{"compound": "Lu17Al6HfO36", "space_group": "P1", "method": "DFT-r2SCAN", "unit-cell volume [Å³]": 738.6, "number of atoms in the cell": 60, "volume per atom [Å³]": 12.31}
{"compound": "orthorhombic CuAg₄", "space_group": "Immm, orthorhombic", "method": "HSE12", "unit cell volume (Z = 2) [Å³]": 166.8, "volume per atom [Å³]": 16.68}
{"compound": "orthorhombic La₂Ni₅Cu₅", "space_group": "Amm2, orthorhombic", "method": "DFT-PBE", "unit cell volume [Å³]": 362.5, "number of formula units Z": 2}
{"compound": "cubic ZnPd₂In", "space_group": "Fm-3m, cubic", "method": "SevenNet-l3i5 (machine-learned potential)", "unit cell volume (Z = 4) [Å³]": 261.9}
{"compound": "tetragonal Ti₂Mn₂Ir₂ZnAl", "space_group": "P-4m2, tetragonal", "method": "DFT-r2SCAN", "unit-cell volume [Å³]": 114.7, "number of formula units Z": 1, "volume per atom [Å³]": 14.34}
{"compound": "AuBr3", "space_group": "P21/c", "method": "r²SCAN+rVV10", "cell volume [Å³]": 950.1, "number of formula units Z": 8}
{"compound": "HfZrZnGa", "space_group": "F222", "method": "PET-OMat-S (machine-learned potential)", "volume of the conventional unit cell (16 atoms) [Å³]": 295.2}
{"compound": "tetragonal CaTiCu₂Ge", "space_group": "I-4m2, tetragonal", "method": "DFT (LDA)", "unit cell volume [Å³]": 165.6, "number of atoms in the cell": 10}
{"compound": "Gd-124 (Ba₂GdCu₄O₈)", "method": "DFT-r2SCAN", "unit cell volume [Å³]": 405.9, "number of formula units Z": 2}
{"compound": "VFe2B2", "space_group": "Pmmn", "method": "DFT-r2SCAN", "unit-cell volume [Å³]": 186.8, "number of formula units Z": 4, "volume per atom [Å³]": 9.340}
{"compound": "cubic Cu₇Al", "space_group": "Fm-3m, cubic", "method": "DFT-PBEsol", "unit cell volume (Z = 4) [Å³]": 373.3, "volume per atom [Å³]": 11.66}
{"compound": "orthorhombic gadolinium monosilicide", "space_group": "Pnma, orthorhombic", "method": "PET-OMATPES (a learned potential that was trained on r²SCAN), at its own relaxed structure and not DFT's", "unit cell volume (Z = 4) [Å³]": 178.1}
{"compound": "tetragonal Mg₂TeSe", "space_group": "I-42d, tetragonal", "method": "DFT-PBE", "volume of the conventional unit cell (16 atoms) [Å³]": 487.5}
{"compound": "tetragonal MnRuNi₂Al₄", "space_group": "P4/mmm, tetragonal", "method": "DFT-PBEsol", "cell volume V [Å³]": 98.80, "number of formula units Z": 1, "volume per atom [Å³]": 12.35}
{"compound": "trigonal sodium hexafluorohafnate", "space_group": "P-31m, trigonal", "method": "rMS-RPBEl", "cell volume V (9 atoms) [Å³]": 135.4}
{"compound": "orthorhombic SrIn₂Bi", "space_group": "Pmmn, orthorhombic", "method": "DFT-r2SCAN", "unit-cell volume [Å³]": 257.9, "number of atoms in the cell": 8, "volume per atom [Å³]": 32.24}